{"formula": "rhombohedral BiTe4", "sg": "R-3m", "case": "(01-15) surface plane", "xc": "r²SCAN+rVV10", "workfunction [eV]": 4.37}
{"formula": "tetragonal HfMoZr", "sg": "I4mm", "case": "(100) surface plane, 6.7 Å slab", "xc": "r2SCAN meta-GGA", "remark": "doubtful: the cells may differ in a second way, such as a distortion that only some of them made, so their differences needn't come from the stated change", "workfunction [eV]": 3.44}
{"formula": "tetragonal La3N6Nb2", "sg": "I4/mmm", "case": "(001) surface plane, terminated by N over La", "xc": "r2SCAN meta-GGA", "workfunction [eV]": 2.00}
{"formula": "CeCu2LiP2", "case": "(11-20) slab, t ≈ 8 Å, outermost Ce atoms replaced with La", "xc": "DFT (PBEsol)", "workfunction [eV]": 3.22}